compound & symmetry & case & method & remark & result \\
\hline
Ta$_2$ZrN & No. 129 & - & r2SCAN meta-GGA & - & DOS near E$_F$ (about ±0.4 eV) 0.633 states/eV per atom \\
LaSc5Mg4 & P4/mmm & - & r2SCAN meta-GGA & - & maximum integrated spin magnetization within an atomic sphere 0.43 μ_B \\
Ir$_4$YGe$_6$ & No. 121 & (001)-oriented surface, 8.9 Å slab & r2SCAN meta-GGA & - & mean distance to the closest neighbouring atom 2.487 angstrom; height difference between the highest and lowest nuclei in the film 8.339 angstrom; minimum nearest-neighbour distance 2.395 angstrom \\
PdMg$_2$Li$_3$O$_6$ & No. 12 & - & r2SCAN meta-GGA & - & μ_0M_s 0.11 T; DOS spin polarization at E$_F$ -96 % \\
HgCu$_2$GeSeS$_3$ & No. 8 & mercury-site lanthanum (La$_{\mathrm{Hg}}$), at the defect's most favorable μ limit & r2SCAN with HSE06 band edges & - & defect formation energy at the valence band maximum (q = +1) 0.89 eV; defect formation energy at the valence band maximum (q = 0) 1.82 eV \\
Bi$_3$Y$_4$Te & No. 139 & - & r2SCAN meta-GGA & - & energy width ΔE of the transparent range above the lowest plasmon resonance 0.00 eV; width of the hyperbolic energy window 0.00 eV; metric chroma (C*) 1; CIELAB L* 68.3; color coordinate a* -1; color coordinate b* 0.0 \\
PdMn$_3$P$_2$ & No. 26 & - & r2SCAN meta-GGA & - & μ_0M_s 0.69 T; DOS spin polarization at E$_F$ 64 % \\
amorphous In54Sn32Si14 oxide & - & - & r2SCAN meta-GGA & a learned potential made the glass & DC dielectric constant 13.266 \\